Na2MgIrO4 in P2/m by r2SCAN meta-GGA => E_coh (SOC) 4.49 eV atom⁻¹
LiHfON in P4/mmm by r2SCAN meta-GGA => E_coh (SOC) 6.16 eV atom⁻¹
Rb2PtH2 in I4/mmm by r2SCAN+rVV10 => E_coh (SOC) 2.71 eV atom⁻¹
Rb3OsCl8 in P6_3mc by r2SCAN+rVV10 => E_coh (SOC) 3.25 eV atom⁻¹
CaHfO3 in R-3 by r2SCAN meta-GGA => E_coh (SOC) 6.95 eV atom⁻¹
MgPtF6 in R-3 by r2SCAN meta-GGA => E_coh (SOC) 3.96 eV atom⁻¹
YPtF7 in P2_1/c by r2SCAN meta-GGA => E_coh (SOC) 4.58 eV atom⁻¹
K3WO(SH)S3 in Pmn2_1 by r2SCAN+rVV10 => E_coh (SOC) 4.13 eV atom⁻¹